formula	symmetry	case	theory	remark	result
Al₂WO₅	P1̄	-	r²SCAN	-	E_f -2.80 eV atom⁻¹
IrPS	Pca2₁	-	r²SCAN	-	B/G 1.47; longitudinal sound velocity 6.43 km/s; S-wave velocity V_S 3.84 km/s; average sound velocity 4.25 km/s; Debye temperature (Θ_D) 511 K; κ_L,min 1.3 W/(m·K)
palmierite-type Sr₃(PO₄)₂	-	Oᵢ	DD-RSH-CAM	-	(+2/+1) defect level above the top of the valence band 1.66 eV; (+2/+1) defect level below the bottom of the conduction band 7.92 eV; (+1/0) defect level above the top of the valence band 2.67 eV; (+1/0) defect level below the bottom of the conduction band 6.91 eV; (0/-2) defect level above the top of the valence band 5.04 eV; (0/-2) defect level below the bottom of the conduction band 4.54 eV
La₂Ni₄ZnGe₃	P4̄m2	-	r²SCAN	-	bulk modulus K 118 GPa
C₁₀H₁₃N₂O₇Re	P1̄	-	r²SCAN+rVV10 shifted to the HSE06 gap	-	refractive index in the long-wavelength limit 1.78; optical dielectric constant 3.18; optical constant n at 589 nm 1.82; long-wavelength Δn 0.073; birefringence at 589 nm 0.084; reciprocal dispersive power 27
Ag₆Mo₂O₇ClF₃	P3m1	-	HSE06	-	optical dielectric constant 4.06; refraction index 2.02; birefringence 0.047; R (below E_g) 0.113; electronic polarizability α_e 34.2 Å³ per formula unit
Mg₂Al₂Te₂Se₃	P3̄m1	at a temperature of 300 K	r²SCAN+rVV10	-	cutoff frequency for 50% of the phonon heat transport 56 1/cm; cutoff frequency for 90% of the phonon heat transport 99 1/cm
ScFeRh₄Ga₂	P4/mmm	-	r²SCAN	-	average partial charge on scandium by Bader partitioning 1.57 e; average partial charge on iron by Bader partitioning 0.73 e; average partial charge on rhodium by Bader partitioning -0.79 e; average partial charge on gallium by Bader partitioning 0.44 e
WMoIr₂Co₄	Amm2	-	SevenNet-0 (machine-learned potential)	-	atomic volume 12.8 Å³/atom
ScMoO₄	Pbcn	at a temperature of 600 K	r²SCAN+U	-	cutoff frequency for 50% of the phonon heat transport 79 1/cm; cutoff frequency for 90% of the phonon heat transport 222 1/cm
C₁₅H₁₉NO₂	P1̄	-	r²SCAN+rVV10	-	average partial charge on carbon by Bader partitioning 0.20 e; average partial charge on hydrogen by Bader partitioning 0.03 e; average partial charge on oxygen by Bader partitioning -1.19 e; average partial charge on nitrogen by Bader partitioning -1.26 e
SrMgZn2(NH2)3F5	P1	-	r²SCAN	-	modulus of rigidity 10 GPa; Young's modulus E 26 GPa
KMnRuO6	P312	-	r²SCAN	-	NN Mn–O separation 1.86 Å; NN Ru–O separation 1.88 Å; NN K–O separation 2.75 Å
Mg₃₁ZnO₃₂	Pm3̄m	-	r²SCAN	-	highest longitudinal-optic (LO) polar mode frequency 715 1/cm
LiAgBr2	P-4m2	-	r²SCAN+rVV10	-	DOS effective mass m_d* of the conduction band 0.33 mₑ; effective DOS N_c (T = 300 K) 4.8e+18 cm^-3; ΔE to next CB 2.27 eV; effective mass of holes 2.0 mₑ; m_h* (DOS) 3.1 mₑ; VB effective density of states at 300 K 1.4e+20 cm^-3
MgPa8S17	C2/m	-	r²SCAN	-	calculated band gap 0.00 eV
CaGa₄	I4/mmm	-	r²SCAN	-	EFG tensor eigenvalue V_zz for Ca 0.80 ×10²¹ V/m²; Ca quadrupolar asymmetry parameter η_Q 0.00; unsigned quadrupole coupling constant (QCC) of Ca 0.786 MHz; highest-frequency Ca NQR line 0.168 MHz
Hf₄Rh₅Pt	C2/m	-	r²SCAN	-	real part ε_1 of the complex permittivity for 633 nm light 5.4; ε″(633 nm) 22
Rb₂PdH₄(201)	P4₂/mnm	top layer H, then a half-occupied layer of Rb, H and Pd	r²SCAN	-	outward shift δz of outer H atoms with respect to mid-slab -0.15 Å
Ti5N2	C2/c	-	r²SCAN	-	modulus of rigidity 96.7 GPa; Young's modulus E 247 GPa; Poisson's ratio ν 0.28; density 4.83 g cm⁻³; K 183 GPa; universal anisotropic index 0.49
Ag4In4Te3Se5	P1	-	PBEsol	-	E_f -0.30 eV atom⁻¹
Ba₂CuGa₃Al₄	P4̄m2	-	r²SCAN	-	unsigned quadrupole coupling constant (QCC) of Cu 12.1 MHz; highest-frequency Cu NQR line 6.05 MHz
C12H15NO5	P21	-	r²SCAN+rVV10 shifted to the HSE06 gap	-	refractive index n along [010] at λ = 589 nm 1.58; refractive index (589 nm, 31° from c) 1.73; refractive index n at 40° from [100] (λ = 589 nm) 1.97
BaLa(BO₃)₂	C2/c	-	r²SCAN	may be too low, without LO-TO splitting	upper limit of the phonon spectrum 1246 1/cm
Fe₂Rh₃Pt₃	Pmmm	-	r²SCAN	-	total DOS at the Fermi energy calculated with SOC 0.58 per eV per atom; E_coh with spin-orbit coupling 5.29 eV atom⁻¹
Na₄YbGe₂Se₆	C2	-	r²SCAN	-	5d orbital population per Yb atom (occupied states) 1.5; 4f orbital population per Yb atom (occupied states) 13.8; occupied Yb 4f band centre relative to the VBM -0.04 eV; 4s orbital population per Ge atom (occupied states) 1.3; occupied Ge 4s band centre relative to the VBM -10.78 eV; 4p orbital population per Ge atom (occupied states) 2.3
ZnIr₂S₄(110)	Fd3̄m	top layer S, then Ir, from the bulk band edges	r²SCAN	-	conduction band minimum below the vacuum level 4.66 eV
TaWC(110)	P4/nmm	slab: large	RPBE	-	E_ads(H) from RPBE -0.85 eV
La2MgPd3Al4	P-4m2	-	r²SCAN	-	Bader volume averaged over La sites 22.9 Å^3; Bader volume averaged over Mg sites 7.1 Å^3; Bader volume averaged over Pd sites 31.0 Å^3; Bader volume averaged over Al sites 15.1 Å^3
CsSnGaCl6	P312	-	PBEsol	-	calculated minimum direct band gap 2.838 eV
CaCrP2O7	P-1	-	r²SCAN+U	-	E_f -2.72 eV atom⁻¹
MgGaAlS₃Te	P1	-	N12	-	electron effective mass m* 0.31 mₑ